[MN15] Pb2NiF6 (P-3m1, #164) (remark: other calculations of this phase find no net moment): total spin moment per formula unit = 2.00 μB
[r²SCAN] SrHg5In (I-4m2, #119): magnetic moment = 0.00 μB/formula unit
[r²SCAN] Na3O(NO2) (P-421m, #113): total magnetic moment = 0.00 μB per formula unit
[r²SCAN] Rb2V4O9 (C2): total magnetic moment = 0.00 μB/formula unit
[rev-vdW-DF2] Nb2Te3 (P63/mmc, #194): magnetic moment = 0.00 μB/formula unit
[LDA] CoMg2Zn2O5 (Imm2, #44) (remark: another spin order may be lower): net moment m per formula unit = 3.00 μB
[r²SCAN] PdAuH (P4/mmm, #123): magnetic moment per formula unit = 0.00 μB
[r²SCAN] SnNb8O21 (P2/c, #13): net magnetic moment = 0.00 μB/formula unit
[r²SCAN+U] Cu5O4 (P2/m, #10): total magnetic moment per formula unit = 0.00 μB
[r²SCAN+U] SrLa2Cr2O7 (I4/mmm, #139): total magnetization = 0.00 μB per formula unit
[GGA-PBE] LaAlGe (lanthanum aluminum germanide) (I41md, #109): net moment = 0.00 μB/formula unit
[r²SCAN] K2Ba2OTe2 (I4/mmm, #139): magnetic moment per formula unit = 0.00 μB
[r²SCAN] CaLaCu4 (Immm, #71): magnetic moment = 0.00 μB per formula unit
[RPBE] α-bismuth ferrite (remark: not the ground state): magnetic moment = 3.96 μB per formula unit
[r²SCAN] Hf4N3 (R-3m, #166): net moment per formula unit = 0.00 μB
[optB88-vdW] Au2CoSn (F-43m, #216) (remark: another spin order may be lower): magnetic moment = 1.19 μB/formula unit
[r²SCAN] NaCl-type ytterbium phosphide: magnetic moment = 0.00 μB/formula unit
[GGA-PBE] Li2CrO4 (R3): magnetic moment per formula unit = 0.00 μB
[r²SCAN] VF3 (vanadium(III) fluoride) (R-3c, #167): magnetic moment = 2.0 μB per formula unit
[vdW-DF2] CsCl-type YIr: total magnetic moment = 0.00 μB/formula unit
[PW91] Fe2Co4PbSi (R-3m, #166) (remark: another spin order may be lower): magnetic moment = 9.46 μB/formula unit
[GGA-PBE] Hf4Ir7Si6 (Im-3m, #229): total spin moment = 0.00 μB/formula unit
[r²SCAN] LiYTe2 (Pnma, #62): magnetic moment = 0.00 μB/formula unit
[r²SCAN] alpha-neodymium metaborate (remark: 4f moments left out): magnetic moment = 0.00 μB per formula unit
[r²SCAN+rVV10] TlBaPb2Cl8 (Pmmm, #47): total spin moment = 0.00 μB/formula unit
[r²SCAN] Ba3CdIn2O5S2 (I-4m2, #119): magnetic moment per formula unit = 0.00 μB
[PBE0] D03 Fe3Ga: total spin moment = 9.0 μB/formula unit
[r²SCAN+rVV10] K5NaP2 (P3m1, #156): total magnetic moment per formula unit = 0.00 μB
[GGA-PBEsol] Mn2TaAl (Fm-3m): total spin moment per formula unit = 1.99 μB
[GGA-PBEsol] Cr5B3 (I4/mcm, #140): net magnetic moment = 0.00 μB per formula unit
[GGA-PBEsol] RuNi3Cu2 (P3m1) (remark: another spin order may be lower): net magnetic moment = 1.31 μB per formula unit
[r²SCAN] Ni9Sb8 (P-6m2, #187): total magnetic moment = 0.00 μB per formula unit